compound  space group  system  theory  κl,avg (300 K, BTE, r2SCAN, mass of one element modified) [W/m-K]  largest eigenvalue of κ_lat (r2SCAN, phonon BTE, T = 300 K, one element's mass altered) [W/m-K]  lattice thermal conductivity along the least conductive direction at 300 K (BTE, r2SCAN, one element's atomic mass modified) [W/m-K]  r2SCAN-BTE phonon thermal conductivity anisotropy factor (highest/lowest direction) at 300 K after changing the atomic mass of one element  direction-averaged κL at 300 K without isotope scattering (r2SCAN phonon BTE, modified atomic mass for one element) [W/m-K]  mean fractional linewidth ⟨Γ/ω⟩ at T = 300 K from the phonon BTE (r2SCAN, one element assigned a different mass) [%]
SnCdCu2SeS3  Cm  temperature: 300, mass of: Cu, mass: 6.9  Boltzmann equation in r2SCAN+rVV10, with Cu's mass set to 6.9  6.40  7.93  5.08  1.56  6.55  3.00
antiperovskite Li3OBr  -  temperature: 300, mass of: Br, mass: 35.5  Boltzmann equation in r2SCAN, with Br's mass set to 35.5  6.68  6.68  6.68  1.00  6.82  2.96